{"compound": "hexagonal MnNiP", "space_group": "#189", "system": "neutral Ni vacancy, Ni-rich", "method": "DFT-r2SCAN", "unrelaxed formation energy [eV]": 1.20}
{"compound": "monoclinic Pd6Pt3Sn", "space_group": "#11", "system": "neutral Sn vacancy, Sn-rich", "method": "DFT-r2SCAN", "unrelaxed formation energy [eV]": 2.62, "change of net moment [μB]": 0.0}
{"compound": "orthorhombic TaNiGe", "space_group": "#62", "system": "neutral Ni vacancy, Ni-rich", "method": "DFT-r2SCAN", "unrelaxed formation energy [eV]": 1.39, "change of net moment [μB]": 0.0}
{"compound": "chalcopyrite cadmium germanium diphosphide", "system": "neutral Cd vacancy, Cd-rich", "method": "DFT-r2SCAN", "unrelaxed formation energy [eV]": 3.33}
{"compound": "orthorhombic CsEuSiS4", "space_group": "#19", "system": "neutral Si vacancy, Si-rich", "method": "r2SCAN+rVV10", "remark": "ends as S on Si's site beside a vacancy of S", "unrelaxed formation energy [eV]": 7.53, "change of net moment [μB]": 2}
{"compound": "Rh2O3(II)-type diindium trioxide", "system": "neutral In vacancy, In-rich", "method": "DFT-r2SCAN", "unrelaxed formation energy [eV]": 10.29, "change of net moment [μB]": 1}
{"compound": "Pd3Si", "space_group": "Pnma", "system": "neutral Pd vacancy, site 4c at 0.01 0.25 0.1, Pd-rich", "method": "DFT-r2SCAN", "unrelaxed formation energy [eV]": 1.61, "change of net moment [μB]": 0.0}
{"compound": "rhombohedral ordered Cd0.5Zn0.5Se", "space_group": "#160", "system": "neutral Se vacancy, 3a position, fractional coordinates 0, 0, 0.62, selenium-rich environment", "method": "r2SCAN+rVV10", "unrelaxed formation energy [eV]": 3.83, "change of net moment [μB]": 0.0}
{"compound": "monoclinic PbTi2O6", "space_group": "#12", "system": "neutral O vacancy, 4i site at (0.02, 0, 0.69), O-rich conditions", "method": "DFT-r2SCAN", "unrelaxed formation energy [eV]": 3.53, "change of net moment [μB]": 0.0}
{"compound": "orthorhombic LaNi2In", "space_group": "#51", "system": "neutral Ni vacancy, 2e site (0.25, 0, 0.89), under Ni-rich conditions", "method": "DFT-r2SCAN", "unrelaxed formation energy [eV]": 0.88, "change of net moment [μB]": 0.0}
{"compound": "nevskite (bismuth monoselenide)", "system": "neutral Bi vacancy, Wyckoff position 2d (1/3, 2/3, 0.28), Bi-rich conditions", "method": "r2SCAN+rVV10", "unrelaxed formation energy [eV]": 1.78}
{"compound": "hexagonal La3NiAlS7", "space_group": "#173", "system": "neutral Ni vacancy, Ni-rich", "method": "DFT-r2SCAN", "unrelaxed formation energy [eV]": 2.99, "change of net moment [μB]": 0.0}
{"compound": "tetragonal Cs2AuBr", "space_group": "#123", "system": "neutral Au vacancy, Au-rich", "method": "r2SCAN+rVV10", "unrelaxed formation energy [eV]": 0.77, "change of net moment [μB]": 1}
{"compound": "hP12-tungsten diboride", "system": "neutral W vacancy, W-rich", "method": "DFT-r2SCAN", "unrelaxed formation energy [eV]": 1.88, "change of net moment [μB]": 0.0}
{"compound": "EuAuIn", "space_group": "Pnma", "system": "neutral Eu vacancy, Eu-rich", "method": "DFT-r2SCAN", "unrelaxed formation energy [eV]": 2.69, "change of net moment [μB]": 7.1}
{"compound": "tetragonal NiPt8", "space_group": "#139", "system": "neutral Pt vacancy, 8h site at (0.34, 0.34, 0), Pt-rich conditions", "method": "DFT-r2SCAN", "unrelaxed formation energy [eV]": 1.11}